Computed values

According to r2SCAN+U, Mn2(SO4)3 in R-3, No. 148 (remark: without LO-TO splitting) has a maximum zone-center phonon frequency (no LO-TO splitting) of 1281 cm-1.

According to r²SCAN, a (11-23) slab of LiMgF3 in R3c, No. 161 has a surface energy γ of 0.9 J/m2.

At the r²SCAN level, a NbIr/Ga2AsP(110) Schottky contact shows a specific interface energy γ_i of 0.75 J/m2.

At the r²SCAN level, amorphous Ta45Nb31Hf18Al6 oxide (remark: a learned potential made the glass) shows a static k value of 19.351.

At the r²SCAN level, Ba2PtGa in P2_1/m, No. 11 shows an orbital-resolved DOS at E_F for Ba 5d (eV⁻¹ per Ba atom) of 0.79, an orbital-resolved DOS at E_F for Pt 5d (eV⁻¹ per Pt atom) of 0.30, an orbital-resolved DOS at E_F for Ga 4s (eV⁻¹ per Ga atom) of 0.037 and an orbital-resolved DOS at E_F for Ga 4p (eV⁻¹ per Ga atom) of 1.04.

According to r2SCAN+rVV10, LiYCdCl6 in P-31c has an E above hull of 28 meV atom⁻¹, an energy of cohesion of 3.81 eV per atom and a density ρ of 3.21 g/cm³.

According to HSE06, ordered LiSn0.5Ge0.5Se2 in Cm, No. 8 has an atomic volume of 25 Å³/atom.

At the HSE06 level, LiGaV4O8 in I-4 shows a theoretical bandgap energy of 2.7 eV.

According to r2SCAN+rVV10, C4Cl6Ge2O4Ru in P2_1/c, No. 14 (P = 4 GPa) has an electron effective mass of 5.31 m_0.

According to HSE06, a random alloy of CdSeTe (Te fraction 0.375) in P6_3mc, No. 186 has a bandgap calculated with spin–orbit coupling (SOC) of 1.26 eV, a theoretical band-gap bowing of 0.64 eV and a SOC-corrected bandgap bowing parameter of 0.72 eV.

According to r²SCAN, Pt and Sn on each other's sites in L12 Pt3Sn (charge: 0) has a swap energy ΔE_swap for two nearby atoms of 2.12 eV.

At the r²SCAN level, CoRu2Cu in P4/mmm, No. 123 shows an atomic volume of 13 Å³/atom.

According to r2SCAN shifted to the HSE06 gap, PtGaF6 in P-1 has a RI (long-wavelength limit) of 1.68, a clamped-ion dielectric permittivity ε(∞) of 2.82, a n(589 nm) of 1.71, an optical birefringence (λ → ∞) of 0.048, a Δn at 589 nm of 0.055 and a reciprocal dispersive power of 26.

At the r2SCAN shifted to the HSE06 gap level, Ba7Sc7F34 in C2/m shows a theoretical onset–gap separation (E_onset − E_gap) of 0.01 eV, a photon energy hν at the 10 per micron onset of direct absorption of 0.66 eV, a 589 nm absorption coefficient due to k-conserving transitions of 0.21 per μm and a limiting efficiency of a 0.5-micrometre-thick solar cell based on the direct absorption spectrum of 9.2 %.

According to r2SCAN+rVV10 with HSE06 band edges, Pt3Sn(111) bonded to Nb2O5(100) has an electron barrier height of 0.53 eV.

According to r²SCAN, MnCo2Ga3 in P4/mmm, No. 123 has a maximum on-site magnetic moment of 3.35 μB, a μ_0M_s of 0.00 T, an abs(P(E_F)) of 0.00 % and an energy change from FM to the most stable non-FM ordering of -10 meV per magnetic atom.

According to r²SCAN, K2(NO2)(NO3) in P1, No. 1 has a valence-band separation E_v1 − E_v2 of 0.97 eV.

At the r²SCAN level, Ba3Zr2TiO9 in P-3m1, No. 164 (T/K = 600) shows a lattice thermal conductivity along the a axis of 3.0 W/(m·K), a lattice contribution to the b-axis thermal conductivity of 3.0 W/(m·K) and a phonon thermal conductivity parallel to c of 3.0 W/(m·K).

At the r²SCAN level, SrEuTiO4 in I4mm shows a Eu 5d PDOS per atom integrated over occupied states of 0.9, an occupied Eu 5d band center relative to the valence band maximum of -4.90 eV, a Eu 4f PDOS per atom integrated over occupied states of 6.8, an occupied Eu 4f band center relative to the valence band maximum of -0.13 eV, a Ti 3d PDOS per atom integrated over occupied states of 2.0 and an occupied Ti 3d band center relative to the valence band maximum of -5.77 eV.

According to r²SCAN, Zr2RhIr in Cmcm, No. 63 has an orbital-resolved DOS at E_F for Zr 4d (eV⁻¹ per Zr atom) of 0.32, an orbital-resolved DOS at E_F for Rh 4d (eV⁻¹ per Rh atom) of 0.23 and an orbital-resolved DOS at E_F for Ir 5d (eV⁻¹ per Ir atom) of 0.20.

At the PBEsol level, ordered Cd0.25Hg0.5Zn0.25S in Cm, No. 8 (-0.5% uniaxial strain parallel to [100]) shows a lowest zone-center optical phonon frequency (negative if imaginary) of 23.37 cm-1.

At the PBEsol level, a (11-20) slab of RbRuF6 in R-3m, No. 166 (thickness t = 7.8 Å) shows a total magnetic moment per atom of 0.4 μB/atom.

According to r²SCAN, Zr8Ga4CN3 in P-3m1, No. 164 has a K_0 of 150 GPa.

According to r2SCAN+SOC, substitutional Sc on the Pd site (Sc_Pd) in L12 PdCu3 in Pm-3m, No. 221 (substituted fraction x = 1/8) has a substitution energy E_sub of 0.0 eV.

At the r²SCAN level, Ta2Co2GaSb in I-42d, No. 122 shows a magnitude of C_Q(Co) of 25.3 MHz, a highest Co NQR frequency of 4.91 MHz, a principal EFG component V_zz at the Ga site of -1.64 ×10²¹ V/m², an asymmetry parameter of the electric field gradient at Ga of 0.00, a magnitude of C_Q(Ga) of 6.77 MHz and a highest Ga NQR frequency of 3.38 MHz.

According to r2SCAN+rVV10 shifted to the HSE06 gap, C6H6CrN4S2 in P2_12_12_1, No. 19 has a RI (long-wavelength limit) of 1.84, a clamped-ion dielectric permittivity ε(∞) of 3.39, a n(589 nm) of 1.90, an optical birefringence (λ → ∞) of 0.275, a Δn at 589 nm of 0.298 and a reciprocal dispersive power of 18.

At the r²SCAN level, Ti4Ni5Cu in P4/mmm, No. 123 shows a Ni–Cu nearest-neighbor distance of 2.49 Å and a Ti–Ni nearest-neighbor distance of 2.52 Å.

According to MACE-MPA-0 (machine-learned potential), Cu3In in I4/mmm, No. 139 (fixed Cu3Al cell) has a lowest zone-center optical phonon frequency (negative if imaginary) of 130.3 cm-1.

According to DD-RSH-CAM, O vacancy in AsPO4 in P21/m (site 4f at 0.2 0.56 0.23) (remark: further charges may be stable; By its imaginary polar vibration the perfect crystal would distort at 0 K, and these numbers are for the undistorted form) has a (0/2+) transition level above the valence band of 4.28 eV and a (0/2+) transition level below the conduction band of 3.51 eV.

According to r²SCAN, Cu4AgAu in F-43m, No. 216 has an atomic volume of 13 Å³/atom.

According to r2SCAN with spin–orbit coupling, holes in BaPbO3 in Imma, No. 74 (remark: The undoped crystal's own electrons and holes change the coefficient by 10 μV/K or more up to 10¹⁸ per cm³ at 300 K, up to 10²⁰ at 600 K and up to 10²⁰ at 900 K, and the second set's often at heavier doping and lower temperature too. Those values, of which some even have their sign reversed, hang on the gap, and on giving electrons and holes the same relaxation time. r2SCAN usually makes a gap too narrow. HSE06 gives these bands a gap of 0.49 eV) has a 600 K Seebeck coefficient when doped to 1e+18 carriers per cubic centimeter of -26 μV/K, a 600 K Seebeck coefficient when doped to 1e+19 carriers per cubic centimeter of 166 μV/K, a 600 K Seebeck coefficient when doped to 1e+20 carriers per cubic centimeter of 334 μV/K and a 600 K Seebeck coefficient when doped to 1e+21 carriers per cubic centimeter of 170 μV/K.

At the HSE06 level, a (010) slab of RbLi6(BO3)2F in Pnma, No. 62 (terminated by RbF over Li, from the bulk band edges) shows a surface ionization energy of 5.7 eV.